Q: What does r2SCAN+rVV10 give for ThAsS [P4/nmm, tetragonal]?
A: The magnetic moment per formula unit is 0.00 μB.